Calculations on GaMn4Hf (space group #216) with DFT (r2SCAN) yield a second-order elastic constant C11 of 155 GPa, a second-order elastic constant C12 of 46.0 GPa and a second-order elastic constant C44 of 77.3 GPa.
Calculations on Nb2P3O12 (space group #15) with DFT (r2SCAN) yield a second-order elastic constant C44 of 42.1 GPa, a second-order elastic constant C55 of 42.0 GPa, a second-order elastic constant C66 of 52.3 GPa, a second-order elastic constant C15 of 21.3 GPa, a second-order elastic constant C25 of 0.2 GPa and a second-order elastic constant C35 of 5.4 GPa.
Calculations on Pt3YAs (space group #107) with DFT (r2SCAN) yield a second-order elastic constant C11 of 207 GPa, a second-order elastic constant C12 of 150 GPa, a second-order elastic constant C13 of 132 GPa, a second-order elastic constant C33 of 281 GPa, a second-order elastic constant C44 of 49.8 GPa and a second-order elastic constant C66 of 74.8 GPa.
Calculations on RhSi4P4 (space group #1) with DFT (r2SCAN) yield a second-order elastic constant C24 of 11.4 GPa, a second-order elastic constant C25 of 19.4 GPa, a second-order elastic constant C26 of 14.9 GPa, a second-order elastic constant C34 of 1.1 GPa, a second-order elastic constant C35 of 1.0 GPa and a second-order elastic constant C36 of -5.7 GPa.